crystal  space group  functional  result
ZnAl$_2$  I4/mmm, #139  DFT-r2SCAN  unscreened Drude plasma energy 11.80 eV; smallest principal Drude plasma energy ħω_p 11.38 eV; lowest plasmon energy 15.49 eV; LSPR quality factor −ε′/ε″ (λ = 633 nm) 0.62; fraction of incident sunlight absorbed by an opaque specimen 12 %; visible light transmittance of a 10 nm film 7 %
Rb$_2$AgCl$_2$F$_2$  I4/mmm, #139  DFT-r2SCAN  visible light transmittance of a 10 nm film 86 %; hyperbolic spectral bandwidth Δ(ħω) 0.33 eV; mean imaginary dielectric constant ε₂ due to interband transitions at wavelengths of 800 to 2500 nm 1.6